DFT (r2SCAN) gives YbCoGa5 (P4/mmm, tetragonal) (remark: metallic, and in good metals electrons carry most of the heat) a bulk over shear modulus of 1.45, a longitudinal sound speed of 4.62 km/s, a transverse sound speed of 2.77 km/s, a mean sound speed of 3.07 km/s, a Debye temperature of 358 K and a minimum lattice thermal conductivity of 0.87 W/(m K).

DFT (r2SCAN) predicts that BaY2ZnS5 (I4/mcm, tetragonal) has a bulk over shear modulus of 1.85, a longitudinal sound speed of 5.24 km/s, a transverse sound speed of 2.94 km/s, a mean sound speed of 3.27 km/s, a Debye temperature of 346 K and a minimum lattice thermal conductivity of 0.78 W/(m K).

DFT (r2SCAN) predicts that Ca2Ir2Pt (Immm, orthorhombic) (remark: metallic, and in good metals electrons carry most of the heat) has a bulk over shear modulus of 2.61, a longitudinal sound speed of 4.12 km/s, a transverse sound speed of 2.07 km/s, a mean sound speed of 2.33 km/s, a Debye temperature of 252 K and a minimum lattice thermal conductivity of 0.61 W/(m K).

DFT (r2SCAN) gives La2MgZnSe5 (Cmc21, orthorhombic) a bulk over shear modulus of 1.94, a longitudinal sound speed of 4.37 km/s, a transverse sound speed of 2.42 km/s, a mean sound speed of 2.69 km/s, a Debye temperature of 276 K and a minimum lattice thermal conductivity of 0.61 W/(m K).